Simulation summary

r2SCAN run on ordered TiPtGe0.5Si0.5 (space group Pm, no. 6) finished: rate of change of the band gap with pressure = 4.3 meV/GPa, calculated band gap volume deformation potential = -0.74 eV, calculated slope of the minimum direct gap vs. ln(V/V0) = -0.80 eV, bulk modulus = 173 GPa
r2SCAN run on ordered ScSb0.5P0.5 (space group R-3m, no. 166) finished: unscreened intraband plasma energy = 2.99 eV, unscreened plasma energy (minimum over polarisation directions) = 2.62 eV, energy of the lowest plasmon mode = 16.55 eV, solar absorptance at zero transmittance = 57 %, visible light transmittance of a 10 nm film = 34 %, hyperbolic bandwidth = 0.00 eV